We ran r2SCAN on Ca₃RhP₂ (Pnma) and found that its formation energy relative to the convex hull is 65 meV per atom, its energy of cohesion is 4.21 eV/atom, its electronic density of states at the Fermi level N(EF) is 0.30 per eV per atom, its γ_band is 4.20 mJ/(mol K²) and its theoretical density is 3.53 g cm⁻³.